formula & space group & method & result \\
\hline
Ga$_2$InP$_3$ & P3m1, trigonal & PET-OMAD-S (machine-learned potential) & volume of the conventional unit cell (6 atoms) 131.1 Å³ \\
MnNi$_2$Al & Fm$\bar{3}$m, cubic & DFT (r2SCAN) & volume of the conventional unit cell (Z = 4) 191.8 Å³; volume per atom 11.99 Å³ \\
K(AsF$_6$)Kr$_2$ & Fm$\bar{3}$m, cubic & DFT (r2SCAN) & volume of the conventional unit cell 785.6 Å³; number of atoms in the cell 40 \\
SrCaTi$_2$O$_6$ & P4/mmm, tetragonal & DFT-PBEsol & volume of the conventional unit cell (10 atoms) 115.9 Å³ \\
GeWO5 & P212121 & r2SCAN+rVV10 & volume of the conventional unit cell (Z = 4) 417.8 Å³ \\
Tl$_2$MnSiSe$_4$ & I$\bar{4}$2m, tetragonal & DFT (r2SCAN) & volume of the conventional unit cell (16 atoms) 428.8 Å³ \\
Ca$_2$HfSe$_4$ & I4/mmm, tetragonal & SevenNet-l3i5 (machine-learned potential) & volume of the conventional unit cell (Z = 2) 397.6 Å³; volume per atom 28.40 Å³ \\
K$_3$SbO$_4$ & Imm2, orthorhombic & hybrid DFT (HSE06) & volume of the conventional unit cell (16 atoms) 379.3 Å³ \\